tetragonal Nb2N [No. 136]
functional: PET-OMAD-S (machine-learned potential)
cell volume V: 80.64 Å³
number of atoms in the cell: 6